Simulation summary

Crystal, Symmetry, Method, Remark, Result
AgBr6Na2Ni, No. 1, r²SCAN+U+rVV10 shifted to the HSE06 gap, -, calculated E_onset − E_g 0.05 eV; optical absorption edge at 10 μm⁻¹ (direct transitions only) 1.07 eV; absorption coefficient at 589 nm from direct transitions 21 per μm; ideal solar conversion efficiency of a 0.5 micron thick PV cell without phonon-assisted absorption 25.5 %
DyNd2Te6Tl3, No. 12, r²SCAN+rVV10 shifted to the HSE06 gap, 4f levels left out, calculated E_onset − E_g 1.26 eV; optical absorption edge at 10 μm⁻¹ (direct transitions only) 2.73 eV; absorption coefficient at 589 nm from direct transitions 0.15 per μm; ideal solar conversion efficiency of a 0.5 micron thick PV cell without phonon-assisted absorption 6.3 %
At2GeLa2, No. 164, r²SCAN shifted to the HSE06 gap with spin–orbit coupling, -, calculated E_onset − E_g 0.29 eV; optical absorption edge at 10 μm⁻¹ (direct transitions only) 0.80 eV; absorption coefficient at 589 nm from direct transitions 20 per μm; ideal solar conversion efficiency of a 0.5 micron thick PV cell without phonon-assisted absorption 7.8 %
Ba4LiO12Pu3, No. 12, r²SCAN shifted to the HSE06 gap, -, calculated E_onset − E_g 0.42 eV; optical absorption edge at 10 μm⁻¹ (direct transitions only) 3.26 eV; absorption coefficient at 589 nm from direct transitions 0.00 per μm; ideal solar conversion efficiency of a 0.5 micron thick PV cell without phonon-assisted absorption 4.4 %
GaO5SrW, No. 15, r²SCAN+U shifted to the HSE06 gap, -, calculated E_onset − E_g 0.22 eV; optical absorption edge at 10 μm⁻¹ (direct transitions only) 1.59 eV; ideal solar conversion efficiency of a 0.5 micron thick PV cell without phonon-assisted absorption 24.2 %
C10H16MoN6, No. 2, r²SCAN+rVV10 shifted to the HSE06 gap, -, calculated E_onset − E_g 0.01 eV; optical absorption edge at 10 μm⁻¹ (direct transitions only) 2.45 eV; absorption coefficient at 589 nm from direct transitions 0.00 per μm; ideal solar conversion efficiency of a 0.5 micron thick PV cell without phonon-assisted absorption 14.1 %
CrF12Li6, No. 148, r²SCAN shifted to the HSE06 gap, -, calculated E_onset − E_g 0.04 eV; optical absorption edge at 10 μm⁻¹ (direct transitions only) 1.46 eV; absorption coefficient at 589 nm from direct transitions 41 per μm; ideal solar conversion efficiency of a 0.5 micron thick PV cell without phonon-assisted absorption 31.4 %
AgO3Ru, No. 148, r²SCAN shifted to the HSE06 gap, -, calculated E_onset − E_g 0.01 eV; optical absorption edge at 10 μm⁻¹ (direct transitions only) 1.64 eV; absorption coefficient at 589 nm from direct transitions 17 per μm; ideal solar conversion efficiency of a 0.5 micron thick PV cell without phonon-assisted absorption 30.0 %
As2HgNa4, No. 166, r²SCAN+rVV10 shifted to the HSE06 gap, -, calculated E_onset − E_g 0.63 eV; optical absorption edge at 10 μm⁻¹ (direct transitions only) 2.49 eV; ideal solar conversion efficiency of a 0.5 micron thick PV cell without phonon-assisted absorption 18.0 %
KFe4HC13O13, No. 9, r²SCAN+rVV10 shifted to the HSE06 gap, -, calculated E_onset − E_g 0.00 eV; optical absorption edge at 10 μm⁻¹ (direct transitions only) 2.71 eV; absorption coefficient at 589 nm from direct transitions 0.00 per μm; ideal solar conversion efficiency of a 0.5 micron thick PV cell without phonon-assisted absorption 5.8 %
TbWB4, Pbam, r²SCAN shifted to the HSE06 gap, 4f levels left out, calculated E_onset − E_g 0.18 eV; optical absorption edge at 10 μm⁻¹ (direct transitions only) 0.94 eV; absorption coefficient at 589 nm from direct transitions 54 per μm; ideal solar conversion efficiency of a 0.5 micron thick PV cell without phonon-assisted absorption 7.8 %
KLiPaS3, No. 11, r²SCAN+rVV10 shifted to the HSE06 gap, -, calculated E_onset − E_g 0.05 eV; optical absorption edge at 10 μm⁻¹ (direct transitions only) 2.33 eV; absorption coefficient at 589 nm from direct transitions 0.00 per μm; ideal solar conversion efficiency of a 0.5 micron thick PV cell without phonon-assisted absorption 17.2 %